DFT results

Within r²SCAN+U, YCo3O6 in C2/m (at 600 K) is found to have a median group velocity of heat-carrying phonons along the direction of highest thermal conductivity of 3.3 km/s and a τ$_{median}$ of heat carriers along the axis of largest κ of 3.6 ps.
Within r²SCAN, Ga on Si's site next to P on Ge's site in zinc-blende SiGe in F-43m (an ordered alloy) is found to have a lowest energy found relative to the nearest-neighbour configuration for defects 4.6 Å apart in charge state 0 of 0.44 eV.
Within SCAN+rVV10, Sn$_{6}$Si$_{5}$Ge in Cm, No. 8 is found to have a directionally averaged hole effective mass (harmonic mean) of 0.071 m_e.
Within r²SCAN, ScNi$_{2}$Al in P6$_{3}$/mmc, No. 194 is found to have an average volume per atom of 14.3 Å^3/atom.
Ag$_{2}$Pd$_{3}$Se$_{4}$ in P2$_{1}$/c, No. 14 (temperature: 300) was studied in r²SCAN, where its τ$_{4ph}$⁻¹/τ$_{tot}$⁻¹ for heat-carrying modes (r2SCAN-BTE, T = 300 K) equals 13.3 % and its Λ at κ$_{cum}$/κ$_{L}$ = 0.5 (r2SCAN phonon BTE, 300 K) equals 29.5 nm.
Y$_{2}$MgAg$_{2}$ in P4/mbm, No. 127 was studied in r²SCAN, where its reflectance at 450 nm equals 54 %, its reflectance at 550 nm equals 54 %, its reflectance at 633 nm equals 58 % and its reflectance at 650 nm equals 58 %.
ML BiOBr in contact with Bi (0001) was studied in r²SCAN+rVV10, where its unrelaxed work of separation W$_{sep}$ equals 0.272 J/m2, its vertical distance between the monolayer and the surface equals 3.097 Å, its WF of the contact equals 4.064 eV and its vacuum level shift on adding the 2D layer equals 0.435 eV.
Within r²SCAN, W$_{2}$CrRh$_{9}$ in P4/mmm, No. 123 is found to have an absolute value of the spin moment μ$_{S}$ at the Cr site (SOC included) of 3.00 μB and a total spin mag. moment incl. SO coupling of 2.49 μB per formula unit.